{"compound": "Cr3Si-type Mo3Sn", "method": "HISS", "unit-cell volume (8 atoms) [Å³]": 128.7}
{"compound": "GaSiPSe", "space_group": "R3m", "method": "r²SCAN+rVV10", "unit-cell volume (hexagonal axes, 12 atoms) [Å³]": 268.8}
{"compound": "V-phase Sc2AlSi2", "method": "GGA-PBEsol", "unit-cell volume [Å³]": 169.8, "number of atoms in the cell": 10}
{"compound": "Pt2 Rh1 Sc1", "space_group": "P4/mmm", "method": "SevenNet-0 (machine-learned potential)", "unit-cell volume (4 atoms) [Å³]": 63.11}
{"compound": "Pb6Te3Se2S", "space_group": "Pmm2", "method": "GGA-PBEsol", "unit-cell volume [Å³]": 365.9, "number of formula units Z": 1, "volume per atom [Å³]": 30.49}
{"compound": "ordered Ga0.5Al0.5As0.75Sb0.25", "space_group": "R3m", "method": "PET-OMAD-S (machine-learned potential)", "unit-cell volume (hexagonal axes, 24 atoms) [Å³]": 580.4, "volume per atom [Å³]": 24.18}
{"compound": "S4 Se2 W3", "space_group": "Cm", "method": "vdW-DF3-opt2", "unit-cell volume (Z = 2) [Å³]": 337.1}
{"compound": "TlI", "space_group": "Fm-3m", "method": "AM05", "unit-cell volume (8 atoms) [Å³]": 342.8}
{"compound": "CuTe2Se2", "space_group": "C2/c", "method": "GGA-PBEsol", "unit-cell volume (Z = 4) [Å³]": 504.3}
{"compound": "Ag3 La1 Si2", "space_group": "P6/mmm", "method": "GGA-PBEsol", "unit-cell volume (Z = 1) [Å³]": 114.4, "volume per atom [Å³]": 19.07}
{"compound": "ilmenite-type SnTiO3", "space_group": "R-3", "method": "GGA-PBEsol", "unit-cell volume (hexagonal axes, Z = 6) [Å³]": 457.1}
{"compound": "Pb1 S5 Sn4", "space_group": "R-3m", "method": "MACE-MPA-0 (machine-learned potential)", "unit-cell volume (hexagonal axes) [Å³]": 766.0, "number of atoms in the cell": 30}
{"compound": "Ge1 Mg2 P4 Sn1", "space_group": "I-4", "method": "r²SCAN", "unit-cell volume [Å³]": 375.2, "number of formula units Z": 2}
{"compound": "Ac1 Lu1 O6 W1", "space_group": "P2_1/m", "method": "r²SCAN", "unit-cell volume (Z = 2) [Å³]": 271.4}
{"compound": "Rh1 Ta2", "space_group": "I4/mcm", "method": "GGA-PBEsol", "unit-cell volume (12 atoms) [Å³]": 200.5, "volume per atom [Å³]": 16.71}
{"compound": "cubic SrTiO3", "space_group": "Pm-3m", "method": "GGA-PBEsol", "unit-cell volume (Z = 1) [Å³]": 58.74, "volume per atom [Å³]": 11.75}
{"compound": "S5 Se3 Sn3 Zr1", "space_group": "P1", "method": "PBE+D3(BJ)", "unit-cell volume (12 atoms) [Å³]": 282.5}
{"compound": "Li4GeSiP4", "space_group": "Amm2", "method": "SevenNet-l3i5 (machine-learned potential)", "remark": "doubtful: it relaxed to a cell whose proportions differ from the given one's by over 8%", "unit-cell volume [Å³]": 353.4, "number of formula units Z": 2}
{"compound": "Bi2MnGeS6", "space_group": "R3", "method": "r²SCAN", "unit-cell volume (hexagonal axes) [Å³]": 675.3, "number of formula units Z": 3, "volume per atom [Å³]": 22.51}
{"compound": "Cd1 Cs2 F6 Ni1", "space_group": "Fm-3m", "method": "MACE-MPA-0 (machine-learned potential)", "remark": "not the ground state", "unit-cell volume [Å³]": 684.2, "number of formula units Z": 4, "volume per atom [Å³]": 17.10}
{"compound": "C5 Si2 Ta2 Ti1", "space_group": "P3m1", "method": "r²SCAN-L", "unit-cell volume [Å³]": 124.2, "number of atoms in the cell": 10}
{"compound": "Ag1 Au3 La2", "space_group": "Fmmm", "method": "r²SCAN", "unit-cell volume (48 atoms) [Å³]": 1169}
{"compound": "ordered GeTe0.5SSe0.5", "space_group": "Cm", "method": "rVV10", "unit-cell volume (12 atoms) [Å³]": 358.1}
{"compound": "In1 Ni2 Sn1", "space_group": "Fm-3m", "method": "GGA-PBEsol", "unit-cell volume [Å³]": 241.5, "number of atoms in the cell": 16, "volume per atom [Å³]": 15.09}